1. B2 IrAl (Pm-3m): AM05+SOC unit cell volume 26.66 Å³, number of atoms in the cell 2
2. KGeCl₃ (P2₁/m): r2SCAN meta-GGA volume of the unit cell (10 atoms) 291.4 Å³
3. TiNbN₂ (I4₁/amd): DFT (PBEsol) cell volume V (16 atoms) 158.9 Å³
4. Zr₂NiAl₈ (P4/mmm): EAM (force field) unit-cell volume 200.1 Å³, number of atoms in the cell 11
5. cubic Laves phase ZrMo₂: r2SCAN+rVV10 unit cell volume (Z = 8) 436.4 Å³
6. Mg₂Ni₃Ga (R-3m): SevenNet-l3i5 (machine-learned potential) unit cell volume (hexagonal axes) 250.7 Å³, number of formula units Z 3
7. BiSc₃S₂Te₄ (R3m): HSE06+D3(BJ) conventional cell volume (hexagonal axes) 794.6 Å³, number of formula units Z 3
8. Ta₃Au (P4/mmm): r2SCAN meta-GGA conventional cell volume 71.17 Å³, number of atoms in the cell 4, volume per atom 17.79 Å³
9. Cs₆CaV₂O₈Te (P-3m1): r2SCAN meta-GGA volume of the unit cell (Z = 1) 518.0 Å³
10. CePd₂Ga₃ (P6/mmm): r2SCAN meta-GGA unit cell volume (Z = 1) 107.6 Å³, volume per atom 17.94 Å³
11. α-InCl: r2SCAN+D3 cell volume 1814 Å³, number of formula units Z 32
12. MgZnTe₂ (Cm): MACE-MPA-0 (machine-learned potential) conventional cell volume 774.5 Å³, number of formula units Z 6, volume per atom 32.27 Å³
13. TaVO₅ (Pmc2₁): PBEsol+U unit cell volume 219.3 Å³, number of atoms in the cell 14
14. Co₂PbGe₂ (P-3m1): SevenNet-l3i5 (machine-learned potential) cell volume (Z = 1) 84.11 Å³
15. InSnSb (F-43m): HISS+SOC unit-cell volume (Z = 4) 365.9 Å³, volume per atom 30.49 Å³
16. BaAgAuGa₂ (Imm2): r2SCAN meta-GGA volume of the conventional unit cell 232.1 Å³, number of formula units Z 2, volume per atom 23.21 Å³
17. LuYO3 (C2/m): DFT (PBEsol) unit cell volume (Z = 4) 258.3 Å³, volume per atom 12.91 Å³
18. Ga2Al2B3P7 (I-4m2): DFT (PBEsol) cell volume V (28 atoms) 454.0 Å³
19. ordered Zn₀.₂Hg₀.₈Se₀.₄Te₀.₆ (C2/m): PET-OMat-S (machine-learned potential) conventional cell volume 532.0 Å³, number of atoms in the cell 20
20. K2ZnZrS4 (F-43m): DFT (PBE) unit cell volume 1232 Å³, number of formula units Z 4, volume per atom 38.50 Å³
21. WN (Pnma): r2SCAN meta-GGA volume of the unit cell 81.28 Å³, number of atoms in the cell 8
22. Ru5CoNi (R3m): PET-OMat-S (machine-learned potential) conventional cell volume (hexagonal axes) 275.9 Å³, number of atoms in the cell 21
23. LiFeHfSnO₆ (R3): DFT (PBEsol) (remark: not the ground state) unit cell volume (hexagonal axes, 30 atoms) 335.8 Å³
24. CaAs₂O₆ (C2/m): optPBE-vdW unit cell volume (18 atoms) 269.6 Å³